DFT results

SnGeTe2 (R3m); HSE06 + SOC; intrinsic Seebeck coefficient along the a axis at room temperature: 7 μV K⁻¹; intrinsic Seebeck coefficient along the a axis at 600 K: -36 μV K⁻¹; intrinsic Seebeck coefficient along the a axis at 900 K: -49 μV K⁻¹; intrinsic Seebeck coefficient along the c axis at room temperature: -195 μV K⁻¹; intrinsic Seebeck coefficient along the c axis at 600 K: -210 μV K⁻¹; intrinsic Seebeck coefficient along the c axis at 900 K: -206 μV K⁻¹
Ba2Bi2OZn2 (P63/mmc, #194); r²SCAN + SOC (remark: The undoped crystal's own electrons and holes change the coefficient by 10 μV/K or more up to 10¹⁸ per cm³ at 300 K, up to 10¹⁹ at 600 K and up to 10²⁰ at 900 K, and the second set's often at heavier doping and lower temperature too. Those values, of which some even have their sign reversed, hang on the gap, and on giving electrons and holes the same relaxation time. r2SCAN can close a real gap); intrinsic Seebeck coefficient along the a axis at room temperature: -14 μV K⁻¹; intrinsic Seebeck coefficient along the a axis at 600 K: -55 μV K⁻¹; intrinsic Seebeck coefficient along the a axis at 900 K: -86 μV K⁻¹